Calculated properties

compound & symmetry & case & method & remark & result \\
\hline
Ba2CaPd3Sb4 & P-4m2 & - & r2SCAN+rVV10 & - & absorptive part of the interband relative permittivity at 0.5 eV 50; absorptive part of the interband relative permittivity at 0.75 eV 32; absorptive part of the interband relative permittivity at 1 eV 20; absorptive part of the interband relative permittivity at 1.25 eV 11; absorptive part of the interband relative permittivity at 1.5 eV 7.3; absorptive part of the interband relative permittivity at 2 eV 6.6 \\
CrCdTlF$_{6}$ & Imma, no. 74 & - & r2SCAN+U & - & total magnetic moment per atom 0.00 Bohr magnetons per atom \\
NbAlBa$_{2}$O$_{6}$ & Fm-3m, no. 225 & niobium vacancy ($\mathrm{V_{Nb}}$) & r2SCAN with HSE06 band edges & - & zero-phonon line energy E$_{ZPL}$ for capture of an electron by the defect with charge -4 2.53 eV; E$_{rel}$ (e⁻ capture at q = -4) 0.52 eV; average phonon energy ⟨ħω⟩ for electron trapping at a defect of charge -4 69 meV; lower limit on the Huang–Rhys factor for electron capture by a center of charge -4 7.6; classical NMP barrier (e⁻ capture, initial charge state -4) 1.94 eV; vertical emission energy for radiative electron capture by the -4 state 2.01 eV \\
Th$_{2}$C$_{2}$Se & C2/c, no. 15 & - & r2SCAN & - & calculated fundamental gap including spin–orbit effects 0.00 eV \\
BaB$_{2}$C$_{8}$ & P2$_{1}$/c, no. 14 & - & HSE06 & - & calculated energy band gap 0.77 eV \\
AuCu2GaS4 & I-42m & - & HSE06 & - & calculated energy band gap 0.00 eV \\
WYN$_{3}$ & P2$_{1}$/m, no. 11 & - & r2SCAN & - & frequency of the most intense IR-active phonon 582 cm⁻¹; IR intensity of the most intense mode 2609 km/mol; total infrared intensity 10284 km/mol; highest polar longitudinal optical phonon frequency 964 cm⁻¹ \\
In$_{2}$Cu$_{2}$TeS$_{3}$ & C2, no. 5 & magnesium-for-indium substitution ($\mathrm{Mg_{In}}$), in the growth limit that most favours this defect & r2SCAN with HSE06 band edges & - & E$_{form}$ (E$_{F}$ at midgap) 0.50 eV \\
CsCl-type CoTi & - & ε$_{biax}$ = +2% in the (110) plane & HSE06 & doubtful & N(E) within ~0.2 eV of E$_{F}$ 0.304 states/eV per atom; spin polarization near the Fermi level 58.69 %; maximum site-projected spin moment 1.727 μB \\
Y2Co17 & R-3m & - & r2SCAN & - & yttrium 4d density of states at the Fermi energy per eV per yttrium atom 0.53; cobalt 3d density of states at the Fermi energy per eV per cobalt atom 0.82 \\
BaTlO6I & P312 & - & PBEsol & doubtful & hole eff. mass (directional harmonic avg.) 5.334 m₀ \\
Pt6SbAsTe2 & R3m & - & r2SCAN & - & modulus of rigidity (G) 23 GPa; Young's modulus E 61 GPa \\
NiBaTeO$_{6}$ & P312, no. 149 & at a temperature of 300 K & r2SCAN+U & - & median heat-carrier speed in the least thermally conductive direction 2.1 km/s; median lifetime of the phonons responsible for heat conduction along the hardest heat-flow direction 17 ps \\
ZnNi$_{2}$Sc$_{3}$ & P4/mmm, no. 123 & - & MS-PBEl & - & N(E) within ~0.2 eV of E$_{F}$ 0.627 states/eV per atom \\
CuAs$_{2}$O$_{6}$ & C2/m, no. 12 & - & HSE06 & without scattering by spins & lattice contribution to the a-axis thermal conductivity at 300 K (HSE06 + BTE) 21.06 W m-1 K-1; HSE06 phonon thermal conductivity in the b direction at 300 K from Boltzmann transport theory 19.54 W m-1 K-1; HSE06 lattice thermal conductivity κ$_{lat}$ in the c direction at 300 K from the phonon Boltzmann equation 9.15 W m-1 K-1; isotropic average of κ$_{l}$ at 300 K in the absence of isotopic disorder (HSE06 Boltzmann transport calculation) 16.88 W m-1 K-1; κ$_{L}$ along the highest-κ$_{L}$ direction (BTE, HSE06, 300 K) 21.76 W m-1 K-1 \\
BaRh2In2 & P4/nmm & - & r2SCAN & - & absorption cross section per unit volume of a small sphere in water from 400 to 700 nm 24 μm²/μm³; absorption cross section per unit volume of a small sphere in water from 700 to 1350 nm 5.3 μm²/μm³ \\